Calculated properties

| formula | theory | VBO (ZrO₂ − SiC) [eV] | CBO (ZrO₂ − SiC) [eV] |
|---|---|---|---|
| tetragonal ZrO₂(001)/4H SiC(112̄0) heterojunction | r²SCAN+rVV10 with HSE06 band edges | -2.97 | -0.42 |